compound & symmetry & method & result \\
\hline
tetragonal PtPb2 & I4/mmm, tetragonal & GGA-PBE & unit-cell volume 156.0 Å³; number of atoms in the cell 6; volume per atom 26.00 Å³ \\
monoclinic SrZrAs2O8 & C2/m, monoclinic & BLYP & unit-cell volume 392.4 Å³; number of atoms in the cell 24 \\
tetragonal RbKCuBr4 & I-4m2, tetragonal & r²SCAN & unit-cell volume 529.3 Å³; number of atoms in the cell 14; volume per atom 37.81 Å³ \\
cubic Mo6CuAg & Pm-3, cubic & r2SCAN+D3(BJ)-ATM & unit-cell volume (Z = 1) 120.9 Å³ \\
HfTi2C3 & P-3m1 & PET-OMat-S (machine-learned potential) & unit-cell volume (6 atoms) 66.05 Å³ \\
wurtzite cadmium selenide & P6_3mc, hexagonal & r²SCAN & unit-cell volume 115.7 Å³; number of atoms in the cell 4; volume per atom 28.93 Å³ \\
orthorhombic TiTaO4 & Cmmm, orthorhombic & GGA-PBEsol & unit-cell volume (Z = 2) 133.5 Å³ \\
rhombohedral TlAgPb2Cl6 & R3, rhombohedral & r2SCAN+rVV10 & unit-cell volume (hexagonal axes) 899.4 Å³; number of formula units Z 3 \\
monoclinic RbAlP & C2/m, monoclinic & PET-OMAD-S (machine-learned potential) & unit-cell volume 301.5 Å³; number of formula units Z 4; volume per atom 25.12 Å³ \\
La6Ru2Ir & C2/m & r²SCAN & unit-cell volume 514.4 Å³; number of atoms in the cell 18 \\
rhombohedral HfAl4C4 & R-3m, rhombohedral & r²SCAN & unit-cell volume (hexagonal axes, 27 atoms) 315.9 Å³; volume per atom 11.70 Å³ \\
trigonal Mg2Al2S3Te2 & P-3m1, trigonal & MACE-MPA-0+D3(BJ) (machine-learned potential) & unit-cell volume 214.1 Å³; number of atoms in the cell 9; volume per atom 23.79 Å³ \\